First-principles data

formula & space group & method & remark & result \\
\hline
Co2Ni & P-3m1 & PBEsol & - & unit cell volume 31.08 Å³; number of atoms in the cell 3 \\
La5PSb4 & I4/mmm & r2SCAN & - & unit cell volume (20 atoms) 678.0 Å³; volume per atom 33.90 Å³ \\
CdHgMg2Se4 & Pmm2 & RPBE & - & unit cell volume 237.0 Å³; number of atoms in the cell 8; volume per atom 29.62 Å³ \\
TiPtAu & I4mm & PET-MAD-S 1.6 (machine-learned potential) & - & unit cell volume (6 atoms) 97.75 Å³ \\
NbRh4Ga3 & P4/mmm & r2SCAN & - & unit cell volume 114.0 Å³; number of atoms in the cell 8 \\
Cr4In & I4/m & r2SCAN & not the ground state; doubtful & unit cell volume (10 atoms) 129.9 Å³; volume per atom 12.99 Å³ \\
Nb4Pd & C2/m & mBEEF & - & unit cell volume 168.8 Å³; number of atoms in the cell 10 \\
NbMoCo6 & P-6m2 & PBE & - & unit cell volume 93.83 Å³; number of formula units Z 1 \\